Calculations on ordered Rb0.5Li3.5SiO4 (C2/m, #12) with r²SCAN shifted to the HSE06 gap yield an onset of direct absorption at 1 per μm of 7.33 eV, a calculated onset above band gap of 0.62 eV, an onset of direct absorption at 10 per μm of 7.87 eV, a direct absorption at 589 nm of 0.00 per μm and an efficiency of an ideal solar cell 0.5 μm thick by direct absorption of 0.0 %.